formula	symmetry	method	result
Ir<sub>4</sub>Rh<sub>5</sub>Ni	P4/mmm, no. 123	MACE-MPA-0 (machine-learned potential)	unit cell volume 139.7 Å³; number of atoms in the cell 10; volume per atom 13.97 Å³
Zr<sub>2</sub>FeCo<sub>3</sub>	R-3m, no. 166	PBE	volume of the conventional unit cell (hexagonal axes, 18 atoms) 251.1 Å³
NaLaZr<sub>2</sub>O<sub>6</sub>	Imm2, no. 44	r²SCAN	cell volume 270.4 Å³; number of formula units Z 2
AgCu	P4/mmm, no. 123	mBEEF	volume of the unit cell 28.99 Å³; number of formula units Z 1
Ta<sub>6</sub>MnFeIr<sub>8</sub>	Immm, no. 71	PET-OMat-S (machine-learned potential)	cell volume (32 atoms) 493.6 Å³
Ag<sub>2</sub>ZnSiTe<sub>4</sub>	I-4, no. 82	PBEsol	unit cell volume (16 atoms) 460.7 Å³
Cd<sub>2</sub>BeO<sub>3</sub>	Cmc2<sub>1</sub>, no. 36	r2SCANh	unit cell volume 286.8 Å³; number of formula units Z 4
Al<sub>6</sub>N<sub>5</sub>P	R3, no. 146	HSE06	conventional cell volume (hexagonal axes) 421.0 Å³; number of atoms in the cell 36
GeSi<sub>3</sub>O<sub>8</sub>	C2, no. 5	MACE-MPA-0 (machine-learned potential)	cell volume V 376.9 Å³; number of atoms in the cell 24
hexagonal HfB<sub>2</sub>	-	PBEsol	cell volume V (Z = 1) 29.19 Å³
Zn<sub>2</sub>AuAl	P4/mmm, no. 123	r²SCAN	unit cell volume (Z = 1) 62.04 Å³
IrB2	Pmmn	LDA	unit cell volume 55.24 Å³; number of formula units Z 2
SrCuSeF	P4/nmm, no. 129	PBEsol	cell volume V 141.3 Å³; number of formula units Z 2; volume per atom 17.66 Å³
LaPt<sub>3</sub>	Pm-3m, no. 221	r²SCAN	cell volume 74.86 Å³; number of formula units Z 1
ScFe<sub>4</sub>Si<sub>2</sub>	Pnnm, no. 58	r²SCAN	volume of the conventional unit cell 184.5 Å³; number of formula units Z 2
Zr2Fe5SiB2	Pm	r²SCAN	volume of the unit cell 230.0 Å³; number of formula units Z 2; volume per atom 11.50 Å³
Hg<sub>5</sub>MgS<sub>4</sub>Te<sub>2</sub>	P3m1, no. 156	MS0	unit cell volume 337.3 Å³; number of atoms in the cell 12
SrCaScCuO<sub>6</sub>	F-43m, no. 216	MS-PBEl	cell volume V 483.8 Å³; number of atoms in the cell 40
ZrTaC<sub>2</sub>	P-3m1, no. 164	vdW-DF-cx	cell volume V 142.6 Å³; number of formula units Z 3; volume per atom 11.89 Å³
CuTi<sub>2</sub>SbO<sub>6</sub>	Pbca, no. 61	r2SCAN+rVV10	unit-cell volume (80 atoms) 916.0 Å³
AgTiVO<sub>5</sub>	P-1, no. 2	r2SCAN+rVV10	volume of the unit cell (Z = 4) 383.0 Å³
beta-LiAl	Fd-3m, no. 227	SOGGA	cell volume V (16 atoms) 250.7 Å³
GaAlP2	Ima2	GFN1-xTB (tight binding)	unit-cell volume 701.0 Å³; number of formula units Z 8
Y2TiRh3	P4/mmm	PBEsol	unit-cell volume 106.1 Å³; number of formula units Z 1; volume per atom 17.68 Å³